Calculated properties

r2SCAN+U+rVV10 run on Mn2PdO6 [C2/m, monoclinic] finished: C46 = 60.0 GPa
DFT (r2SCAN) run on Ho2Co3Si5 [C2/c, monoclinic] finished: C44 = 102 GPa, C55 = 83.9 GPa, C66 = 116 GPa, C15 = 12.5 GPa, C25 = 1.4 GPa, C35 = 6.2 GPa
DFT (r2SCAN) run on Nd2O2(O2) [C2/m] finished: C46 = 12.1 GPa
DFT (r2SCAN) run on Ta6VPt [Pm-3] finished: C11 = 412 GPa, C12 = 125 GPa, C44 = 90.4 GPa